| formula | symmetry | case | experimental value | functional | remark | result |
|---|---|---|---|---|---|---|
| TcKO3 | Cmmm | - | - | r2SCAN | the magnetic order is undecided | max. atomic moment 0.42 μ_B; saturation magnetisation μ_0M_s 0.00 T; magnitude of the spin polarization at the Fermi level 0.00 %; E(lowest non-FM order) − E(FM) -1 meV per magnetic atom |
| Hf2Pd2AlSb | I-42d | - | - | HSE06 | - | calculated Eg 0.69 eV |
| Ga2BaO4 | Cc | - | - | r2SCAN | - | elastic constant C46 -4.8 GPa |
| Rh5Sc3B2 | P4/mbm | - | - | r2SCAN | - | ρ (I ∥ a) at 300 K 29 μΩ-cm; ρ (I ∥ c) at 300 K 8.9 μΩ-cm |
| In4AuPd5 | Immm | - | - | PBEsol | - | N(E) within ~0.2 eV of EF 0.350 states/eV per atom |
| NiW4 | I4/m | (001) in-plane biaxial strain of -3% | - | r2SCAN | - | mean atomic volume 14.8 Å³ per atom |
| AmCrI6 | C2/m | - | - | r2SCAN+U+rVV10 | - | net magnetization 1.12 μB/atom |
| Nb5Se8 | C2/m | - | - | r2SCAN+rVV10 | - | formation energy -1.02 eV atom⁻¹ |
| PtNiLa2P2 | P-6m2 | - | - | r2SCAN | - | mean La Bader volume 20.7 Å^3; mean Ni Bader volume 16.0 Å^3; mean Pt Bader volume 22.8 Å^3; mean P Bader volume 20.8 Å^3 |
| Ag8Mg3Ba3 | Immm | - | - | r2SCAN | - | mean Ba Bader volume 27.5 Å^3; mean Mg Bader volume 11.9 Å^3; mean Ag Bader volume 29.6 Å^3 |
| SnS2 | R-3m | - | SnS2 (CdI2 type (C6), P-3m1): smallest direct gap = 2.88 eV (direct transition, optical absorption); SnS2 (phase not stated): band gap = 2.18 eV (bulk) | HSE06 | - | calculated direct band gap 2.63 eV; bandgap calculated with spin–orbit coupling (SOC) 2.31 eV; calculated spin-orbit-corrected direct band-gap energy 2.62 eV |
| Co2Fe2Ge(0001) slab | R-3m | film 4.1 angstroms in thickness | - | HSE06 | - | calculated Eg 0.00 eV |